Simulation summary

Task: estimate the r2SCAN+U result for Mg4Mn5(AsO4)6 [No. 5].
Answer: net moment per formula unit 0.00 μB

Task: estimate the DFT (r2SCAN) result for FeCo3Pd3 [Imm2] (remark: doubtful: it relaxed to a cell whose proportions differ from the given one's by over 8%; another spin order may be lower).
Answer: net moment per formula unit 9.83 μB

Q: What does DFT (r2SCAN) give for Fe8Pd9Pt9 [P4/m]?
A: The net moment per formula unit is 32.15 μB.

Task: estimate the DFT (r2SCAN) result for Tm4Co2Cd3 [No. 10] (remark: 4f moments left out; the magnetic order is undecided).
Answer: net moment per formula unit 1.39 μB

Q: What does DFT (r2SCAN) give for LiCa3In [No. 63]?
A: The net moment per formula unit is 0.00 μB.

Task: estimate the DFT (r2SCAN) result for alpha-PbBiVO5.
Answer: net moment per formula unit 0.00 μB

Task: estimate the r2SCAN+rVV10 result for CaFeO2 [No. 12] (remark: other calculations of this phase find no net moment).
Answer: net moment per formula unit 3.56 μB

Q: What does DFT (r2SCAN) give for Fe2CoNi [No. 123]?
A: The net moment per formula unit is 8.83 μB.

Q: What does DFT (r2SCAN) give for NaLiCa2F6 [No. 36]?
A: The net moment per formula unit is 0.00 μB.

Task: estimate the DFT (r2SCAN) result for Zn2Pt2SnO8 [No. 12].
Answer: net moment per formula unit 0.00 μB

Q: What does DFT (r2SCAN) give for Ti4AgC3 [No. 194] (remark: the magnetic order is undecided)?
A: The net moment per formula unit is 0.25 μB.

Q: What does r2SCAN+U give for cobalt hureaulite (Co5(HPO4)2(PO4)2·4H2O)?
A: The net moment per formula unit is 3.00 μB.

Q: What does DFT-PBEsol give for Sr2CuP2O8 [No. 12] (remark: doubtful: two programs disagree under PBEsol; other calculations of this phase find no net moment)?
A: The net moment per formula unit is 1.00 μB.

Q: What does DFT (r2SCAN) give for Nb2Mo2AlC3 [P63mc]?
A: The net moment per formula unit is 0.00 μB.

Q: What does DFT (r2SCAN) give for Co2NiIr [No. 119]?
A: The net moment per formula unit is 5.58 μB.

Task: estimate the r2SCAN+U result for Na4ZnO3 [No. 9].
Answer: net moment per formula unit 0.00 μB